- HfZrTi2Ni4Ge4 (Pm): r2SCAN cell volume V (12 atoms) 188.5 Å³
- La2CoMnO6 (P21/c): r2SCAN cell volume V (20 atoms) 234.4 Å³, volume per atom 11.72 Å³
- AgIn (P63/mmc): LDA cell volume V 85.09 Å³, number of formula units Z 2, volume per atom 21.27 Å³
- Pd9Al (Cmmm): PBE cell volume V 302.6 Å³, number of atoms in the cell 20
- L12 VPt3: LDA cell volume V 56.76 Å³, number of atoms in the cell 4
- Ag4Cl2IBr (I-4): GFN1-xTB (tight binding) cell volume V 491.1 Å³, number of formula units Z 2
- Sn4SSe3 (R-3m): LDA cell volume V (hexagonal axes, 24 atoms) 600.6 Å³
- Zr2AsP (R3m): MACE-MPA-0 (machine-learned potential) cell volume V (hexagonal axes, 12 atoms) 233.1 Å³
- YZrB4 (Immm): r2SCAN cell volume V 133.8 Å³, number of atoms in the cell 12
- SnSiGe2 (P-4m2): rSCAN cell volume V 99.49 Å³, number of formula units Z 1
- HoPt3 (Pm-3m): r2SCAN0 cell volume V (Z = 1) 66.56 Å³
- CuTi3S6 (R-3): r2SCAN cell volume V (hexagonal axes) 530.4 Å³, number of atoms in the cell 30
- Ni5Cu3 (Cmmm): MACE-MPA-0 (machine-learned potential) cell volume V 181.0 Å³, number of atoms in the cell 16
- Ir2ZnB (P63/mmc): r2SCAN cell volume V 98.16 Å³, number of formula units Z 2
- Sc4Ir3Zn (I4/mmm): r2SCAN cell volume V 270.9 Å³, number of atoms in the cell 16, volume per atom 16.93 Å³
- Mn2TeSe (R-3m): PBEsol cell volume V (hexagonal axes, 12 atoms) 243.7 Å³
- Mo2Sn3S6Se4 (P3m1): r2SCAN+rVV10 cell volume V 332.3 Å³, number of formula units Z 1
- Rh8CoNi (P2/m): PET-OMat-S (machine-learned potential) cell volume V 135.2 Å³, number of formula units Z 1, volume per atom 13.52 Å³
- antifluorite K2O (Fm-3m): r2SCAN cell volume V 257.4 Å³, number of atoms in the cell 12, volume per atom 21.45 Å³
- NiRhF6 (R-3): PBEsol cell volume V (hexagonal axes, Z = 3) 281.2 Å³, volume per atom 11.72 Å³
- ZnBeO2 (Pmc21): r2SCAN cell volume V (Z = 2) 72.72 Å³
- Re3B (C2/m): PBEsol cell volume V 195.8 Å³, number of formula units Z 4
- Cd3Zn7Cl16 (P-1): r2SCAN+rVV10 cell volume V 1257 Å³, number of formula units Z 2
- Ni7AuIn4 (P-6m2): PBEsol cell volume V (12 atoms) 171.3 Å³, volume per atom 14.27 Å³